Calculated properties

According to r2SCAN+rVV10, orthorhombic TlInCl₂ (Pmma) has a total spin moment of 0.00 μB/formula unit.
According to Hartree-Fock, hexagonal CsNdS₂ (P6₃/mmc) (remark: other calculations of this phase find no net moment) has a total spin moment of 3.0 μB/formula unit.
At the GGA-PBEsol level, tetragonal SrMnGa (P4/nmm) (remark: another spin order may be lower) shows a total spin moment of 3.10 μB/formula unit.
At the GGA-PBE level, orthorhombic LuB₃O₆ (Ibam) shows a total spin moment of 0.00 μB/formula unit.
At the r²SCAN level, tetragonal Ni₈Zn₆Te (P4/mmm) shows a total spin moment of 0.00 μB/formula unit.
At the r2SCAN+U level, CoFe2GeO6 (R3) shows a total spin moment of 3.0 μB/formula unit.
According to r²SCAN, antiperovskite Mn₃HgN has a total spin moment of 3.64 μB/formula unit.
At the HSE06+D3 level, CsCl-type HfRu shows a total spin moment of 0.00 μB/formula unit.
At the GGA-PBE level, rhombohedral H₃B₇O₆S₃ (R3) shows a total spin moment of 0.00 μB/formula unit.
At the GGA-PBEsol level, MnP (Pnma) (remark: other calculations of this phase find no net moment) shows a total spin moment of 1.24 μB/formula unit.
At the r2SCAN+rVV10 level, tetragonal Sc₄AsS₄ (I4/m) shows a total spin moment of 0.00 μB/formula unit.
At the optPBE-vdW level, monoclinic NiC₄N₂H₈O₄ (C2/m) (remark: other calculations of this phase find no net moment) shows a total spin moment of 2.00 μB/formula unit.
According to r²SCAN, FePbTeO6 (P312) (remark: doubtful; another spin order may be lower) has a total spin moment of 2.00 μB/formula unit.
At the r2SCAN+rVV10 level, PbTe2 (I4/mcm) shows a total spin moment of 0.00 μB/formula unit.
At the GGA-PBEsol level, trigonal Tl₂Hg₃S₄ (P3m1) shows a total spin moment of 0.00 μB/formula unit.
At the r²SCAN level, trigonal GaHfN₂ (P3m1) shows a total spin moment of 0.00 μB/formula unit.
At the r²SCAN level, tetragonal Zr₂Ir (I4/mcm) shows a total spin moment of 0.00 μB/formula unit.
At the r²SCAN level, cubic Ti₂MoRu (Fm-3m) shows a total spin moment of 0.00 μB/formula unit.
According to GGA-PBE, monoclinic Er₃O₃BrCl₂ (C2/m) (remark: 4f moments left out) has a total spin moment of 0.00 μB/formula unit.
At the r2SCAN+rVV10 level, monoclinic MgSn₂₄S₅₃ (Cm) shows a total spin moment of 0.00 μB/formula unit.
According to r²SCAN, WCoPt2 (I4/mmm) (remark: other calculations of this phase find no net moment) has a total spin moment of 1.38 μB/formula unit.
According to GGA-PBEsol, rhombohedral CoPd₂Pt₄ (R3m) (remark: another spin order may be lower) has a total spin moment of 2.82 μB/formula unit.
According to r²SCAN, HfSb2 (C2/m) has a total spin moment of 0.00 μB/formula unit.
According to r2SCAN+D3(BJ), KRuOCl4 (C2/m) (remark: another spin order may be lower) has a total spin moment of 1.00 μB/formula unit.